ScMg6Zn6 (Immm)
functional: r2SCAN meta-GGA
number of interstitial electrons per formula unit: 0.55